Simulation summary

[r²SCAN+rVV10] tetragonal Sr2OSe [P4/nmm]: conduction-band effective mass parallel to the ab plane = 0.34 m_0, electron effective mass along the c axis = 1.2 m_0
[r²SCAN+rVV10] triclinic C18H12Lu2O14 [P-1]: mn* at 17° to the bc-plane normal = 2.5 m_0, effective mass mn* for electrons 14° away from the c axis = 3.7 m_0, effective mass of electrons (18° from the normal to the a–c plane) = 6.3 m_0